BaBi2O4 (R-3m), sheet, layer number N = 1 / HSE06+D3 / calculated VBM–CBM gap 3.8 eV